Computed values

K6HgSe4 (P63mc) by r2SCAN+rVV10, harmonic → top of the phonon spectrum by r2SCAN 190 cm⁻¹, most imaginary phonon (negative, or 0 if there is none) by r2SCAN 0 cm⁻¹, lowest optical phonon at Γ (negative if imaginary) by r2SCAN 41 cm⁻¹, mean frequency of K's vibrations by r2SCAN 111 cm⁻¹, root-mean-square displacement of K along one axis at 0 K by r2SCAN 0.0679 Å, mean force constant of K by r2SCAN with dispersion forces 31 N/m